Simulation summary

* rhombohedral Li$_{3}$Mn$_{3}$O$_{8}$ (R-3m, no. 166): r2SCAN, harmonic, at constant volume harmonic heat capacity at 298 K by r2SCAN 252 J/(mol K)